melt-quenched amorphous W0.6Si0.2N0.2 / DFT (r2SCAN) (remark: a learned potential made the glass) / ρ (Kubo-Greenwood, 300 K): 231 μΩ·cm
a-Cu74Y26 / DFT (r2SCAN) (remark: a learned potential made the glass) / ρ (Kubo-Greenwood, 300 K): 115 μΩ·cm
a-Ni44Pt31B18P7 / DFT (r2SCAN) (remark: a learned potential made the glass) / ρ (Kubo-Greenwood, 300 K): 120 μΩ·cm
melt-quenched amorphous W50B37Si8Ta5 / DFT (r2SCAN) (remark: a learned potential made the glass) / ρ (Kubo-Greenwood, 300 K): 177 μΩ·cm
amorphous W77Cu23 / DFT (r2SCAN) (remark: a learned potential made the glass; some cells are partly ordered) / ρ (Kubo-Greenwood, 300 K): 150 μΩ·cm
a-Nb78Ge22 / DFT (r2SCAN) (remark: a learned potential made the glass) / ρ (Kubo-Greenwood, 300 K): 155 μΩ·cm